Calculations on cubic Ru2MnAs (space group Fm-3m) with DFT-HSE06 (remark: other calculations of this phase find no net moment) yield a total magnetic moment of 4.09 μB per formula unit.
Calculations on trigonal Ta4Ca2C5 (space group P-3m1) with DFT-r2SCAN yield a net moment per formula unit of 0.00 μB.
Calculations on tetragonal lithium orthothiostannate (space group P42/nmc) with DFT-PBEsol yield a net moment per formula unit of 0.00 μB.
With DFT-r2SCAN, we obtain for rhombohedral AgFeBa2 (space group R3m) a net magnetic moment of 0.00 μB per formula unit.
With r2SCAN+U, we obtain for triclinic Mo15CrY16O48 (space group P-1) a magnetic moment per formula unit of 0.00 μB.
Calculations on monoclinic Sc2RbBr6 (space group C2/m) with r2SCAN+rVV10 yield a magnetic moment of 0.00 μB per formula unit.
Calculations on tetragonal ZnMn2Sr2As2O2 (space group I4/mmm) with DFT-r2SCAN yield a magnetic moment of 0.00 μB/formula unit.
Calculations on monoclinic NpTl3S3 (space group P21/m) with r2SCAN+rVV10 yield a magnetic moment of 0.00 μB/formula unit.